Calculated properties

Task: estimate the r2SCAN result for Zr3Mn2Ga6 (space group Pmmn, no. 59).
Answer: distance to the convex hull 0.0 meV atom⁻¹, crystal binding energy relative to isolated atoms 4.23 eV per atom, N(EF) 0.57 per eV per atom, bare linear specific-heat coefficient γb 14.9 mJ/(mol K²) and volumetric mass density 7.13 g/cm^3

Task: estimate the r2SCAN result for ν-dysprosium orthoborate (DyBO3).
Answer: S_vib(50 K) 6.0 J/(mol K), S_vib(100 K) 22.0 J/(mol K), S_vib(200 K) 56.5 J/(mol K), S_vib(298 K) 85.5 J/(mol K), S_vib(600 K) 151.5 J/(mol K) and S_vib(1000 K) 209.0 J/(mol K)